First-principles data

Crystal, Space group, Theory, Result
lanthanum manganite, Imma, PBEsol, unit cell volume (Z = 4) 231.3 Å³
magnesium cyanamide, P6_3/mmc, r2SCAN, unit cell volume (8 atoms) 86.37 Å³
HfMn2P2, I4/mmm, r2SCAN, unit cell volume 128.4 Å³; number of atoms in the cell 10
ordered InAs0.375Sb0.625, C222, PET-OMat-S (machine-learned potential), unit cell volume (32 atoms) 846.9 Å³